{"compound": "monoclinic CdCu₂PbTe₃S", "space_group": "Cm", "system": "temperature: 300, mass of: Pb, mass: 15.0", "method": "Boltzmann equation in r2SCAN+rVV10, with Pb's mass set to 15", "remark": "without scattering by electrons", "mean lattice thermal conductivity at 300 K by the Boltzmann equation in r2SCAN, with one element's mass changed [W/(m K)]": 3.25, "lattice thermal conductivity in its best direction at 300 K by the Boltzmann equation in r2SCAN, with one element's mass changed [W/(m K)]": 3.65, "lattice thermal conductivity in its worst direction at 300 K by the Boltzmann equation in r2SCAN, with one element's mass changed [W/(m K)]": 2.47, "ratio of the best direction's lattice thermal conductivity to the worst's at 300 K by the Boltzmann equation in r2SCAN, with one element's mass changed": 1.48, "mean lattice thermal conductivity with one isotope of each element at 300 K by the Boltzmann equation in r2SCAN, with one element's mass changed [W/(m K)]": 3.29, "lattice thermal conductivity along a at 300 K by the Boltzmann equation in r2SCAN, with one element's mass changed [W/(m K)]": 3.62}
{"compound": "orthorhombic calcium scandium oxide", "space_group": "Pnma", "system": "temperature: 300, grain: 20, mass of: Sc, mass: 175.0", "method": "Boltzmann equation in r2SCAN, with Sc's mass set to 175", "mean lattice thermal conductivity at 300 K by the Boltzmann equation in r2SCAN, with one element's mass changed [W/(m K)]": 6.07, "lattice thermal conductivity in its best direction at 300 K by the Boltzmann equation in r2SCAN, with one element's mass changed [W/(m K)]": 10.47, "lattice thermal conductivity in its worst direction at 300 K by the Boltzmann equation in r2SCAN, with one element's mass changed [W/(m K)]": 3.79, "ratio of the best direction's lattice thermal conductivity to the worst's at 300 K by the Boltzmann equation in r2SCAN, with one element's mass changed": 2.76, "mean lattice thermal conductivity with one isotope of each element at 300 K by the Boltzmann equation in r2SCAN, with one element's mass changed [W/(m K)]": 6.09, "mean width of the phonons, as a share of their frequency, at 300 K by the Boltzmann equation in r2SCAN, with one element's mass changed [%]": 2.23}